First-principles data

Sr2Bi4Ti5O18 (space group P1) by r2SCAN+rVV10 => unit-cell volume 723.3 Å³, number of formula units Z 2